{"compound": "a-Si₀.₆Ti₀.₄O₂ on Si", "method": "r²SCAN", "remark": "a learned potential made the glass; this method failed its lab check", "insulator density [g/cm³]": 2.410, "insulator's optical permittivity": 2.713}